Calculated properties

Q: What does r2SCAN+SOC give for CrSr₂BaF₈ [No. 2]?
A: The magnetic anisotropy constant K is 0.31 MJ/m³, the anisotropy energy E_ani is 0.38 meV per magnetic atom, the anisotropy field is 3.3 T, the magnetic hardness parameter κ is 2.65, the BH_max limit is 11 kJ/m³ and the magnetization due to electron spin is 0.24 T.

Q: What does HSE06+SOC give for Sr₅P₄ [No. 64]?
A: The undoped electrical conductivity over relaxation time at 900 K is 0.0017 ×10¹⁸ per Ω m s.